Calculated properties

| formula | space group | theory | result |
|---|---|---|---|
| MgCdSe2 | P63mc | PET-MAD-S 1.6 (machine-learned potential) | conventional cell volume 220.4 Å³; number of formula units Z 2 |
| UO5As | C2/c | r2SCAN+U | conventional cell volume 455.0 Å³; number of formula units Z 4; volume per atom 16.25 Å³ |
| In3Pd2Sr2 | C2/m | PBEsol | conventional cell volume (14 atoms) 341.5 Å³; volume per atom 24.40 Å³ |
| Zr3N4 | R-3m | AM05 | conventional cell volume (hexagonal axes, 21 atoms) 254.2 Å³; volume per atom 12.11 Å³ |
| InNi4La2Si3 | P-4m2 | MACE-MPA-0 (machine-learned potential) | conventional cell volume (Z = 1) 173.9 Å³; volume per atom 17.39 Å³ |
| MnZrCaSrO6 | Pmmm | PBEsol | conventional cell volume (10 atoms) 121.8 Å³; volume per atom 12.18 Å³ |
| NiReO4 | I41md | r2SCAN+U | conventional cell volume 254.6 Å³; number of formula units Z 4; volume per atom 10.61 Å³ |
| Ti2SnPb3O9 | Pmm2 | PBE | conventional cell volume (15 atoms) 219.2 Å³ |
| Hf2PbBaO6 | I4mm | PBE | conventional cell volume (Z = 2) 291.8 Å³ |
| AgAuCaGe2 | I-4m2 | r2SCAN+rVV10 | conventional cell volume (Z = 2) 200.3 Å³ |
| Co5Lu | F-43m | r2SCAN | conventional cell volume (Z = 4) 313.2 Å³ |
| Pb2BaF6 | Pnma | HSEsol | conventional cell volume 585.0 Å³; number of formula units Z 4; volume per atom 16.25 Å³ |
| MoTa5Si8 | Amm2 | r2SCAN | conventional cell volume 416.8 Å³; number of formula units Z 2; volume per atom 14.88 Å³ |
| Al6WTi | C2/m | r2SCAN | conventional cell volume 241.7 Å³; number of atoms in the cell 16 |
| Ge3Si3Sb8 | Pm | PET-OMat-S (machine-learned potential) | conventional cell volume 469.6 Å³; number of formula units Z 1 |
| GaBN2 | Pm | r2SCAN | conventional cell volume (Z = 8) 324.8 Å³; volume per atom 10.15 Å³ |
| AlLiCs2Cl6 | P-3m1 | r2SCAN-L | conventional cell volume 263.9 Å³; number of atoms in the cell 10 |
| LaScB2O6 | R-3 | r2SCAN | conventional cell volume (hexagonal axes) 354.6 Å³; number of formula units Z 3 |
| SnTe3 | R-3m | r2SCAN | conventional cell volume (hexagonal axes, Z = 3) 378.4 Å³ |
| Ga2InB2As5 | R3m | PET-MAD-S 1.6 (machine-learned potential) | conventional cell volume (hexagonal axes) 598.5 Å³; number of formula units Z 3 |
| GaScO3 | C2/m | r2SCAN+rVV10 | conventional cell volume (20 atoms) 233.6 Å³ |
| RuZr3Ba24O31S | P4mm | r2SCAN | conventional cell volume (Z = 1) 1256 Å³ |
| Be3MnO4 | P21 | r2SCAN+U | conventional cell volume (Z = 2) 131.2 Å³ |
| Au4CaLi2 | I4/mmm | r2SCAN | conventional cell volume (Z = 2) 259.7 Å³; volume per atom 18.55 Å³ |